DFT results

| Crystal | Symmetry | Case | Method | Remark | Result |
|---|---|---|---|---|---|
| InTiF5 | Immm | electrons | HSE06 + SOC | - | S at carrier concentration 1e+18 cm⁻³ and T = 900 K -840 uV/K; S at carrier concentration 1e+19 cm⁻³ and T = 900 K -641 uV/K; S at carrier concentration 1e+20 cm⁻³ and T = 900 K -443 uV/K; S at carrier concentration 1e+21 cm⁻³ and T = 900 K -245 uV/K |
| Ag₂GeHgS₂Te₂ | Fmm2 | hole transport | r2SCAN + SOC | The undoped crystal's own electrons and holes change the coefficient by 10 μV/K or more up to 10¹⁹ per cm³ at 300 K, up to 10²⁰ at 600 K and up to 10²⁰ at 900 K, and the second set's often at heavier doping and lower temperature too. Those values, of which some even have their sign reversed, hang on the overlap, and on giving electrons and holes the same relaxation time. r2SCAN can close a real gap. HSE06 gives these bands a gap of 0.43 eV | S at carrier concentration 1e+18 cm⁻³ and T = 900 K -45 uV/K; S at carrier concentration 1e+19 cm⁻³ and T = 900 K -24 uV/K; S at carrier concentration 1e+20 cm⁻³ and T = 900 K 148 uV/K; S at carrier concentration 1e+21 cm⁻³ and T = 900 K 120 uV/K |
| Ca4N2S | Cmcm | holes | HSE06 + SOC | - | S at carrier concentration 1e+18 cm⁻³ and T = 900 K 742 uV/K; S at carrier concentration 1e+19 cm⁻³ and T = 900 K 544 uV/K; S at carrier concentration 1e+20 cm⁻³ and T = 900 K 347 uV/K; S at carrier concentration 1e+21 cm⁻³ and T = 900 K 160 uV/K |
| tetragonal Br₆Rb₂Te | - | electrons in the conduction band | HSE06 + SOC | - | S at carrier concentration 1e+18 cm⁻³ and T = 900 K -664 uV/K; S at carrier concentration 1e+19 cm⁻³ and T = 900 K -466 uV/K; S at carrier concentration 1e+20 cm⁻³ and T = 900 K -270 uV/K; S at carrier concentration 1e+21 cm⁻³ and T = 900 K -89 uV/K |
| InN₇P₄ | Pmn2₁ | hole transport | r2SCAN + SOC | - | S at carrier concentration 1e+18 cm⁻³ and T = 900 K 775 uV/K; S at carrier concentration 1e+19 cm⁻³ and T = 900 K 576 uV/K; S at carrier concentration 1e+20 cm⁻³ and T = 900 K 378 uV/K; S at carrier concentration 1e+21 cm⁻³ and T = 900 K 183 uV/K |
| chalcopyrite BeSiN2 | I-42d | holes | r2SCAN + SOC | - | S at carrier concentration 1e+18 cm⁻³ and T = 900 K 842 uV/K; S at carrier concentration 1e+19 cm⁻³ and T = 900 K 643 uV/K; S at carrier concentration 1e+20 cm⁻³ and T = 900 K 445 uV/K; S at carrier concentration 1e+21 cm⁻³ and T = 900 K 250 uV/K |
| ordered Rb₁.₅Na₀.₅BeF₄ | P-3m1 | hole transport | HSE06 + SOC | The holes are so heavy that they may hop rather than move in bands, which the calculation assumes | S at carrier concentration 1e+18 cm⁻³ and T = 900 K 880 uV/K; S at carrier concentration 1e+19 cm⁻³ and T = 900 K 682 uV/K; S at carrier concentration 1e+20 cm⁻³ and T = 900 K 484 uV/K; S at carrier concentration 1e+21 cm⁻³ and T = 900 K 285 uV/K |
| AlGaMgSe₄ | I-4 | electrons in the conduction band | HSE06 + SOC | - | S at carrier concentration 1e+18 cm⁻³ and T = 900 K -472 uV/K; S at carrier concentration 1e+19 cm⁻³ and T = 900 K -281 uV/K; S at carrier concentration 1e+20 cm⁻³ and T = 900 K -143 uV/K |
| alpha-MgNa₂Pb | - | electrons in the conduction band | r2SCAN + SOC | The undoped crystal's own electrons and holes change the coefficient by 10 μV/K or more up to 10²⁰ per cm³ at 300 K, up to 10²⁰ at 600 K and up to 10²⁰ at 900 K, and the second set's often at heavier doping and lower temperature too. Those values, of which some even have their sign reversed, hang on the overlap, and on giving electrons and holes the same relaxation time. r2SCAN can close a real gap. HSE06 gives these bands no gap | S at carrier concentration 1e+18 cm⁻³ and T = 900 K -25 uV/K; S at carrier concentration 1e+19 cm⁻³ and T = 900 K -27 uV/K; S at carrier concentration 1e+20 cm⁻³ and T = 900 K -52 uV/K; S at carrier concentration 1e+21 cm⁻³ and T = 900 K -91 uV/K |
| AuSeO3 | P-1 | electrons | HSE06 + SOC | - | S at carrier concentration 1e+18 cm⁻³ and T = 900 K -787 uV/K; S at carrier concentration 1e+19 cm⁻³ and T = 900 K -589 uV/K; S at carrier concentration 1e+20 cm⁻³ and T = 900 K -390 uV/K; S at carrier concentration 1e+21 cm⁻³ and T = 900 K -192 uV/K |
| Zn2Ta2O7 | C2/c | electrons | r2SCAN + SOC | - | S at carrier concentration 1e+18 cm⁻³ and T = 900 K -728 uV/K; S at carrier concentration 1e+19 cm⁻³ and T = 900 K -530 uV/K; S at carrier concentration 1e+20 cm⁻³ and T = 900 K -333 uV/K; S at carrier concentration 1e+21 cm⁻³ and T = 900 K -143 uV/K |
| RbScO2 | R-3m | holes | r2SCAN + SOC | - | S at carrier concentration 1e+18 cm⁻³ and T = 900 K 880 uV/K; S at carrier concentration 1e+19 cm⁻³ and T = 900 K 682 uV/K; S at carrier concentration 1e+20 cm⁻³ and T = 900 K 484 uV/K; S at carrier concentration 1e+21 cm⁻³ and T = 900 K 286 uV/K |